Simulation summary

Compound; Symmetry; System; Method; Remark; Result; observed
Pt(100) (Fm-3m)/NdSF(001) (P4/nmm) stack; -; -; r2SCAN+rVV10; -; "shortest distance across 2.39 Å; interface dipole 0.952 eV"; -
AlGa4N4As; I-4m2; at 10 GPa; SevenNet-0 (machine-learned potential); doubtful: it relaxed to a cell whose proportions differ from the given one's by over 8%; volume 12.7 Å³/atom; -
PdSO4; C2/c; -; DFT-HSE06; -; computed band gap 3.16 eV; -
Ti6In2O; Fm-3m; -; DFT-r2SCAN; -; "field gradient Vzz (Ti) -4.09 ×10²¹ V/m²; field gradient's asymmetry (Ti) 0.00; quadrupole coupling size (Ti) 24.4 MHz; highest NQR line (Ti) 5.24 MHz; field gradient Vzz (In) 0.00 ×10²¹ V/m²; field gradient Vzz (O) 0.00 ×10²¹ V/m²"; -
Zn2PtIrCo2Ti2; P-4m2; -; DFT-r2SCAN; -; "electrons per atom (filled shells, Pt 5d) 9.0; band centre from the Fermi level (filled shells, Pt 5d) -4.13 eV; electrons per atom (filled shells, Zn 3d) 9.9; band centre from the Fermi level (filled shells, Zn 3d) -7.19 eV"; -
NiLi2O3; C2/m; at 300 K; r2SCAN+U; -; "lattice thermal conductivity within one 100 nm grain (a) 11 W/(m K); lattice thermal conductivity within one 100 nm grain (b) 11 W/(m K); lattice thermal conductivity within one 100 nm grain (c) 6.0 W/(m K)"; -
VMo2C2; R-3m; -; DFT (LDA); -; computed band gap 0.00 eV; -
Sr2LiRbI6; R3; -; r2SCAN+rVV10; -; "computed least direct gap 4.62 eV; computed band gap with spin-orbit coupling 4.32 eV"; -
GdBaO3; R-3c; -; DFT-r2SCAN; -; "mean Bader basin volume (Ba) 24.2 Å³; mean Bader basin volume (Gd) 13.5 Å³; mean Bader basin volume (O) 15.3 Å³"; -
La6NiSb2; P-62m; -; r2SCAN+rVV10; -; "field gradient Vzz (Ni) 6.30 ×10²¹ V/m²; field gradient's asymmetry (Ni) 0.15; quadrupole coupling size (Ni) 24.7 MHz; highest NQR line (Ni) 12.4 MHz; field gradient Vzz (Sb) -2.01 ×10²¹ V/m²; field gradient's asymmetry (Sb) 0.68"; -
BaGeTeO6; P312; at 300 K; DFT-r2SCAN; -; "lattice thermal conductivity within one 100 nm grain (a) 7.3 W/(m K); lattice thermal conductivity within one 100 nm grain (b) 7.3 W/(m K); lattice thermal conductivity within one 100 nm grain (c) 2.9 W/(m K)"; -
RbPrHP3O10; P-1; -; DFT-HSE06; 4f levels left out; computed least direct gap 7.41 eV; -
IrNi2Sb; P4/mmm; -; DFT-r2SCAN; -; "interband ε2 (0.5 eV) 25; interband ε2 (0.75 eV) 30; interband ε2 (1 eV) 40; interband ε2 (1.25 eV) 39; interband ε2 (1.5 eV) 34; interband ε2 (2 eV) 33"; -
Co2F7; C2/c; -; r2SCAN+U; -; "density 3.79 g/cm³; energy above competing phases 58 meV/atom; states at Fermi level 0.19 per eV per atom"; -
LaPd2Al; R-3m; -; DFT-PBEsol; -; formation energy -0.85 eV/atom; -
ZnCo5; P-62m; -; DFT-r2SCAN; -; "electrons per atom (filled shells, Co 3d) 7.8; band centre from the Fermi level (filled shells, Co 3d) -2.72 eV; electrons per atom (filled shells, Zn 3d) 9.9; band centre from the Fermi level (filled shells, Zn 3d) -7.75 eV"; -
Ti2CN; P4/mmm; at 300 K; DFT-r2SCAN; "metallic, and in good metals electrons carry most of the heat; the lattice part leaves out scattering by electrons, so may be too high"; "electronic thermal conductivity by Wiedemann Franz at 300 K 48 W/(m K); lattice thermal conductivity (a) 37 W/(m K); lattice thermal conductivity (b) 37 W/(m K); lattice thermal conductivity (c) 36 W/(m K)"; -
Cu3BiS4; Pmn21; -; DFT-r2SCAN; -; states at Fermi level with spin-orbit coupling 0.77 per eV per atom; -
PuRbTeBr2; Cmcm; -; r2SCAN+rVV10; -; "energy above hull 67 meV/atom; cohesive energy 3.75 eV/atom; density 5.50 g/cm³; formation energy with spin-orbit coupling -1.734 eV/atom"; -
Ca2AsAt; R-3m; -; r2SCAN+rVV10; -; "hole mass (in the ab plane) 1.3 m_e; hole mass (along c) 2.1 m_e"; -
BaLaAuO3; Cmcm; electrons; r2SCAN + SOC; -; "Seebeck coefficient at 300 K (doping 1e+18 per cm³) -593 μV/K; Seebeck coefficient at 300 K (doping 1e+19 per cm³) -394 μV/K; Seebeck coefficient at 300 K (doping 1e+20 per cm³) -197 μV/K; Seebeck coefficient at 300 K (doping 1e+21 per cm³) -35 μV/K"; -
RbCrSnO4; Pm; -; r2SCAN+U shifted to the HSE06 gap; -; "refractive index at long wavelengths 1.82; electronic permittivity 3.30; refractive index at 589 nm 1.85; birefringence at long wavelengths 0.142; birefringence at 589 nm 0.156; Abbe number 34"; -
Ba2ZnF6; I4/mmm; -; DFT-HSE06; -; computed band gap 7.34 eV; -
ZrNCl; R-3m; at 600 K; r2SCAN+rVV10; -; "median speed (heat carriers along the best direction) 2.9 km/s; median lifetime (heat carriers along the best direction) 4.9 ps"; -
CdLi2GeSe4; Pmn21; -; r2SCAN+rVV10; -; "density 4.39 g/cm³; energy above competing phases -22 meV/atom; cohesive energy 3.30 eV/atom"; CdLi2GeSe4 (orthorhombic): density 4.357 g/cm³ (calculated from X-ray cell)
TeF6; Im-3m; at 6 GPa; DFT-r2SCAN; -; mean electron effective mass 0.72 m_e; -
Co2Zr2Sc; P4/mbm; -; DFT-r2SCAN; -; "quadrupole coupling size (Zr) 25.2 MHz; highest NQR line (Zr) 7.40 MHz; field gradient Vzz (Co) 5.12 ×10²¹ V/m²; field gradient's asymmetry (Co) 0.06; quadrupole coupling size (Co) 52.0 MHz; highest NQR line (Co) 11.1 MHz"; -
SnSrBa; Pnma; -; DFT-r2SCAN; -; "field gradient Vzz (Ba) 5.68 ×10²¹ V/m²; field gradient's asymmetry (Ba) 0.41; quadrupole coupling size (Ba) 32.4 MHz; highest NQR line (Ba) 16.7 MHz; field gradient Vzz (Sr) 1.81 ×10²¹ V/m²; field gradient's asymmetry (Sr) 0.12"; -
HfS3; P21/m; substitutional phosphorus on the sulfur site (P_S), site 2e at 0.03 0.25 0.83; DFT-HSE06; -; "transition level above valence band (0/-1) 1.27 eV; transition level below conduction band (0/-1) 0.70 eV"; -
SrO2; C2/c; substitutional fluorine on the oxygen site (F_O), in equilibrium with the phases into which the crystal would decompose; r2SCAN with HSE06 band edges; -; "formation energy with Fermi level at valence band top (charge +1) 0.24 eV; formation energy with Fermi level at valence band top (charge 0) 1.32 eV; formation energy with Fermi level at valence band top (charge -1) 3.05 eV"; -
CaF2; Fm-3m; sodium–fluorine defect pair (Na_Ca–F_i); DFT-r2SCAN; -; "transition level above valence band (+1/0) -0.13 eV; transition level above valence band (0/-1) 0.63 eV; transition level above valence band (-1/-2) 1.61 eV"; -
V3CrSe6; P-1; -; DFT-HSE06; -; computed band gap 0.33 eV; -